Simulation summary

| Crystal | Space group | Functional | Vibrational entropy S_vib at T = 50 K [J/(mol K)] | Vibrational entropy S_vib at T = 100 K [J/(mol K)] | Vibrational entropy S_vib at T = 200 K [J/(mol K)] | Vibrational entropy S_vib at T = 298 K [J/(mol K)] | Vibrational entropy S_vib at T = 600 K [J/(mol K)] | Vibrational entropy S_vib at T = 1000 K [J/(mol K)] | measured |
|---|---|---|---|---|---|---|---|---|---|
| DyAsO4 | I41/amd | r²SCAN | 7.2 | 30.0 | 78.6 | 118.2 | 205.2 | 277.2 | - |
| Sc2Te | Pnma | r²SCAN | 9.9 | 34.5 | 75.3 | 102.9 | 153.6 | 191.4 | - |
| orthorhombic Mn2B | Fddd | r²SCAN | 0.9 | 8.1 | 30.9 | 52.2 | 97.8 | 134.4 | Mn2B (tetragonal, I4/mcm): standard entropy = 66.4 J/(mol K) (298 K) |
| MnTe2S6 | C2/m | r2SCAN+rVV10 | 35.1 | 95.4 | 206.1 | 285.3 | 434.7 | 548.1 | - |